Simulation summary

DD-r²SCANH with spin-orbit coupling predicts that Ag2ZnSiTe4 (I-4) has a calculated band gap Eg of 1.42 eV.

r²SCAN + SOC gives SrRh2(SeO3)4 (P2/m) an intrinsic σ/τ along the most conductive axis at 900 K of 0.00077 ×10¹⁸ per Ω m s, an undoped σ/τ along the second-best conducting axis at 900 K of 9.9e-05 ×10¹⁸ per Ω m s and an intrinsic conductivity per relaxation time σ/τ at 900 K along the least conductive axis of 6.4e-05 ×10¹⁸ per Ω m s.

r²SCAN with HSE06 band edges gives S vacancy in defect chalcopyrite ZnGa2S4 (I-4) (remark: further charges may be stable) a zero-phonon energy for electron capture at a centre of charge +2 of 1.88 eV, a Franck–Condon shift for electron capture at charge +2 of 1.05 eV, a ⟨ħω⟩ (e⁻ capture, initial q = +2) of 15 meV, a lower-bound estimate of the Huang–Rhys parameter S for electron trapping in charge state +2 of 69.5, a classical electron capture barrier for charge state +2 of 0.16 eV and a luminescence peak if a centre of charge +2 captures an electron radiatively of 0.83 eV.

r²SCAN predicts that La2RuB10 (Pbam) has a nearest-neighbour B–B distance of 1.71 Å, a closest Ru–B contact distance of 2.24 Å and a closest La–B contact distance of 2.97 Å.